DFT results

compound, symmetry, system, theory, result
Ti2Nb2CN, #6, -, r2SCAN meta-GGA, electron-phonon resistivity at 300 K 59 micro-ohm cm
WZn2O4, #15, P_{O}, "the study of a defect (r²SCAN, along one configuration coordinate)", full width at half maximum of the defect emission at 300 K 0.55 eV; HR factor of the defect 55.6
Ta2S5, #11, -, r²SCAN+rVV10, ΔHf -1.1 eV atom⁻¹
PuPO4F, #62, -, HSE06 hybrid DFT, "calculated smallest direct band-gap energy Eg,dir 2.93 eV"
Cu7Nb6, #166, -, r2SCAN meta-GGA, mean atomic volume 14 A^3/atom
WMoSb3, #8, -, r2SCAN meta-GGA, mean atomic volume 21 A^3/atom
Cr2FeSe4, #12, -, r2SCAN meta-GGA, ΔHf -0.7 eV atom⁻¹
ZrPbO4, #13, element: Zr, harmonic phonons in HSE06 (as a correction to r²SCAN's), "HSE06 frequency of the softest zone-centre optic mode (negative when imaginary) 104 cm⁻¹; highest Γ-point phonon frequency without LO-TO splitting (HSE06) 714 cm⁻¹; wavenumber of the softest cell-doubling phonon with the HSE06 hybrid functional (negative when imaginary) 63 cm⁻¹; largest imaginary phonon frequency (HSE06, given as negative, 0 if none) 0 cm⁻¹; HSE06 maximum phonon frequency ω_max 720 cm⁻¹; average phonon frequency (HSE06) 337 cm⁻¹"
Hf4N, Pm-3m, -, r2SCAN meta-GGA, DOS at EF 0.86 per eV per atom
B2PAs, #115, -, HSE06 hybrid DFT, mean atomic volume 13 A^3/atom
Ni2PtHf, #123, -, SevenNet-0 (machine-learned potential), mean atomic volume 14 A^3/atom
Sc4MnRh5, P4/mmm, -, r2SCAN meta-GGA, mean net atomic charge of Sc from Bader analysis 1.57 e; mean net atomic charge of Mn from Bader analysis 0.75 e; mean net atomic charge of Rh from Bader analysis -1.41 e
antiperovskite InNi3N, -, -, r2SCAN meta-GGA, nearest-neighbour Ni–N distance 1.92 Å; nearest-neighbour Ni–In distance 2.71 Å
GdFe3(BO3)4, R32, -, "PBEsol, Reuss's bound, as under hydrostatic pressure", bulk modulus B0 161 GPa
C11H9BrO4, #4, -, r²SCAN+rVV10, energy above hull (E_hull) 308 meV per atom; energy of cohesion 5.00 eV atom⁻¹; density 1.92 g/cm^3
Sc4Mn3LaO12, #204, -, r²SCAN+U, mean net atomic charge of La from Bader analysis 2.13 e; mean net atomic charge of Mn from Bader analysis 1.79 e; mean net atomic charge of Sc from Bader analysis 2.10 e; mean net atomic charge of O from Bader analysis -1.32 e